First-principles data

Compound & Symmetry & Theory & Total (electronic + ionic) dielectric constant \\
\hline
BaPdF5 (barium palladium fluoride) & P-1 & r2SCAN & 8.6 \\
LaSc2LuO6 & P3m1 & PBEsol & 24.7 \\